First-principles data

Formula, Symmetry, Theory, "Calculated smallest direct band-gap energy Eg,dir [eV]", Calculated band gap with SOC [eV], Calculated spin-orbit-corrected direct band-gap energy [eV]
Sb2(HPO3)3, #2, HSE06, 5.33, 5.18, 5.28